Simulation summary

## SrInSn4 (space group F-43m)
r²SCAN results
cell volume (24 atoms): 707.0 Å³
volume per atom: 29.46 Å³

## AlFeMn2 (space group F-43m)
HSE06 results
cell volume: 244.0 Å³
number of atoms in the cell: 16

## BrOSb (space group P4/nmm)
vdW-DF3-opt2 results
cell volume (Z = 2): 119.7 Å³
volume per atom: 19.95 Å³

## Ga (space group Im-3m)
WC results
cell volume: 36.47 Å³
number of atoms in the cell: 2